Computed values

## monoclinic Al5In3Se8 (space group Cm)
r²SCAN+D3(BJ) results
E_form: -0.8 eV per atom

## orthorhombic Al10Os2Yb (space group Cmcm)
DFT-r2SCAN results
3p-projected electron count per Al site in the occupied bands: 2.1
aluminum 3p band centre (filled states only, Fermi level at zero): -4.05 eV

## (001) orthorhombic AgBaSScSe2 surface (space group Cmcm), a half layer of BaAgS termination above Se
DFT-r2SCAN results
surface energy per unit area: 0.6 J/m2

## Ga2NAs (space group P3m1)
DFT-r2SCAN results
softest optical mode frequency at q = 0 (negative if unstable): 52.49 cm⁻¹

## cubic BaGaPt (space group P2_13)
DFT-r2SCAN results
distance between the nearest platinum and gallium atoms: 2.48 Å
distance between the nearest barium and platinum atoms: 3.11 Å

## monoclinic CoCuTe4 (space group C2/m)
DFT-r2SCAN results
calculated electronic band gap: 0.0 eV

## rhombohedral GaMn (space group R-3m), Ge replacing Ga (GeGa) (site 1 of 3), 1 in 13
HISS results
average DOS within approximately ±0.4 eV of the Fermi level: 0.407 states/eV per atom
DOS spin polarization near E_F: -33.80 %
total spin moment per cell: 46.59 μ_B
maximum local spin moment: 3.876 μ_B

## AuAlTe2 (space group Ibam), interstitial Al, in the growth that favours it most
r²SCAN+rVV10 with HSE06 band edges results
remark: further charges may be stable
energy of formation for net charge +3 with the electron chemical potential at the VBM: 1.11 eV
energy of formation for net charge +2 with the electron chemical potential at the VBM: 1.22 eV
energy of formation for net charge +1 with the electron chemical potential at the VBM: 1.74 eV
energy of formation for net charge 0 with the electron chemical potential at the VBM: 3.10 eV

## orthorhombic AgTi (space group Pmma), +1.2% biaxial strain in the (010) plane
DFT-HSE06 results
remark: doubtful
strain energy: 3.124 meV atom⁻¹

## rhombohedral BeCl6PbTl2 (space group R3)
r²SCAN+rVV10 shifted to the HSE06 gap results
photon energy hν at the 1 per micron onset of direct absorption: 4.88 eV
calculated E_onset − E_g: 0.13 eV
photon energy hν at the 10 per micron onset of direct absorption: 5.14 eV
direct absorption coefficient at 589 nm: 0.00 per μm
ideal solar cell efficiency for a 0.5 μm thick absorber with direct absorption only: 0.0 %

## zinc-blende SeZn, interstitial Ga diffusion, singly positive
DFT-r2SCAN results
remark: this method missed its lab check
3D migration barrier: 0.77 eV

## monoclinic CeRb2S6U2 (space group C2/m)
r²SCAN+rVV10 results
ΔE_hull: 22 meV atom⁻¹
atomization energy per atom: 5.22 eV per atom
crystallographic density D_x: 4.76 g/cm³
ΔH_f (incl. SOC): -1.897 eV per atom

## monoclinic Ge5Si11 (space group Cm), P replacing Ge (PGe), site 2a at 0.53 0 0.61, in the growth that favours it most
r²SCAN with HSE06 band edges results
formation energy for E_F in the middle of the band gap: 0.44 eV

## columbite-type NiV2O6 (space group Pbcn), (110) surface, ending in O over O and NiV
r²SCAN+U results
displacement of surface oxygen atoms away from the middle of the slab: -0.57 Å

## tetragonal As3Pd4SbSr2 (space group P-4m2)
DFT-HSE06 results
calculated electronic band gap: 0.0 eV

## orthorhombic O15Sr5Ti4Zr (space group Cmmm)
DFT-r2SCAN results
splitting of the top two valence bands: 0.00 eV